PBEsol+D3(BJ) run on CsAlC2S6 (space group R-3, rhombohedral) finished: unit cell volume (hexagonal axes) = 690.8 Å³, number of atoms in the cell = 30
DFT-PBEsol run on Zr2CO (space group P63/mmc, hexagonal) finished: unit-cell volume = 100.4 Å³, number of atoms in the cell = 8
DFT (r2SCAN) run on CsCuC2 (space group P42/mmc, tetragonal) finished: cell volume V = 223.9 Å³, number of atoms in the cell = 8, volume per atom = 27.99 Å³
hybrid DFT (HSE06) run on L12 Pd3Sn (space group Pm-3m, cubic) finished: cell volume (4 atoms) = 63.96 Å³
DFT-PBEsol run on CaAg5Si (space group P4/mmm, tetragonal) finished: cell volume V = 131.9 Å³, number of formula units Z = 1
DFT (r2SCAN) run on Zn3Be3Se4S2 (space group I-42d, tetragonal) finished: cell volume V = 899.5 Å³, number of atoms in the cell = 48
DFT-PBE run on LuTaO4 (space group P-4m2, tetragonal) (remark: doubtful) finished: volume of the conventional unit cell = 68.52 Å³, number of formula units Z = 1
MACE-MPA-0+D3(BJ) (machine-learned potential) run on Y4S5O (space group Cm, monoclinic) finished: volume of the unit cell (Z = 2) = 430.6 Å³
DFT (r2SCAN) run on ZB GaAs finished: unit cell volume = 183.2 Å³, number of formula units Z = 4
r2SCAN+rVV10 run on InGaSeS2 (space group R3m, rhombohedral) finished: unit cell volume (hexagonal axes) = 345.8 Å³, number of formula units Z = 3, volume per atom = 23.05 Å³
PET-OMat-S (machine-learned potential) run on NbIrGa5 (space group P4/mmm) finished: volume of the conventional unit cell (Z = 1) = 118.4 Å³
r2SCAN0+SOC run on Li2CdSiSeTe3 (space group Cm, monoclinic) finished: volume of the unit cell (Z = 2) = 454.7 Å³